Within r2SCAN+rVV10 with HSE06 band edges, the V<sub>Ge</sub> defect in orthorhombic RbGe<sub>3</sub>As<sub>3</sub> (#62) (Wyckoff position 4c at (0.41, 0.25, 0.74), growth conditions giving the defect its lowest formation energy) (remark: further charges may be stable) is found to have a defect formation energy E^f for a mid-gap Fermi level of 1.65 eV.
Within r2SCAN with HSE06 band edges, the Mg<sub>Al</sub> defect in orthorhombic La<sub>3</sub>AlO<sub>6</sub> (#36) (in the growth limit that most favours this defect) is found to have a defect formation energy E^f for a mid-gap Fermi level of -0.42 eV.
The Si<sub>Ga</sub> defect in cubic gallium antimonide (in the growth limit that most favours this defect) was studied in r2SCAN+rVV10 with HSE06 band edges (remark: further charges may be stable), where its defect formation energy E^f for a mid-gap Fermi level equals 0.83 eV.
Within r2SCAN+rVV10 with HSE06 band edges, the Ba<sub>Cs</sub> defect in orthorhombic CsSmSiS<sub>4</sub> (#19) (in the growth limit that most favours this defect) (remark: further charges may be stable) is found to have a defect formation energy E^f for a mid-gap Fermi level of 0.22 eV.
The V<sub>Ca</sub> defect in monoclinic Ca<sub>2</sub>NbN<sub>3</sub> (#15) (in the growth limit that most favours this defect) was studied in r2SCAN with HSE06 band edges, where its defect formation energy E^f for a mid-gap Fermi level equals 2.34 eV.
Within r2SCAN with HSE06 band edges, the Cd<sub>Ag</sub> defect in monoclinic Rb<sub>2</sub>Ag<sub>4</sub>S<sub>3</sub> (#12) (4i site, fractional coordinates 0.49, 0, 0.63, growth regime where this defect forms most readily) is found to have a defect formation energy E^f for a mid-gap Fermi level of 0.55 eV.
The V<sub>O</sub> defect in triclinic C<sub>3</sub>H<sub>12</sub>NNaO<sub>8</sub>P<sub>2</sub> (#2) (2i site, fractional coordinates 0.4, 0.34, 0.58, in equilibrium with the competing phases the host would decompose into) was studied in r2SCAN+rVV10 with HSE06 band edges (remark: further charges may be stable), where its defect formation energy E^f for a mid-gap Fermi level equals 1.15 eV.
The Hg<sub>i</sub> defect in cubic HgRh<sub>2</sub>Se<sub>4</sub> (#227) (in the growth limit that most favours this defect) was studied in r2SCAN with HSE06 band edges, where its defect formation energy E^f for a mid-gap Fermi level equals 1.99 eV.
The Cl<sub>O</sub> defect in tetragonal tritin tetroxide (#135) (at (0.33, 0.83, 0.25), Wyckoff 8g, synthesis conditions most conducive to this defect) was studied in r2SCAN with HSE06 band edges, where its defect formation energy E^f for a mid-gap Fermi level equals 1.40 eV.
The N<sub>Ge</sub> defect in antifluorite magnesium germanide (in the growth limit that most favours this defect) was studied in r2SCAN with HSE06 band edges, where its defect formation energy E^f for a mid-gap Fermi level equals 2.47 eV.
Within r2SCAN with HSE06 band edges, the As<sub>Se</sub> defect in monoclinic FeSbSe (#14) (in the growth limit that most favours this defect) (remark: Its formation energy is below zero at every Fermi level, so either the crystal takes up this defect in bulk, or a competing phase that would limit it isn't listed) is found to have a defect formation energy E^f for a mid-gap Fermi level of -0.22 eV.
O on N's site in SrWON2 (P1) (site 1a at 0.51 1.01 0.51, in equilibrium with the phases into which the crystal would decompose) was studied in r2SCAN with HSE06 band edges, where its defect formation energy E^f for a mid-gap Fermi level equals -0.33 eV.
Within r2SCAN with HSE06 band edges, the V<sub>Pd</sub> defect in half-Heusler YPdSb (#216) (in the growth limit that most favours this defect) is found to have a defect formation energy E^f for a mid-gap Fermi level of 0.37 eV.
Within r2SCAN with HSE06 band edges, interstitial H in BaP8 (P-1) (in the growth that favours it most) is found to have a defect formation energy E^f for a mid-gap Fermi level of 1.17 eV.
Within r2SCAN with HSE06 band edges, the V<sub>Zn</sub> defect in orthorhombic barium zinc fluoride (#36) (in the growth limit that most favours this defect) (remark: further charges may be stable) is found to have a defect formation energy E^f for a mid-gap Fermi level of -1.83 eV.
Within r2SCAN with HSE06 band edges, Sm on Lu's site in Lu2WO6 (P212121) (site 4a at 0.04 0.22 0.87, in the growth that favours it most) (remark: further charges may be stable) is found to have a defect formation energy E^f for a mid-gap Fermi level of 0.17 eV.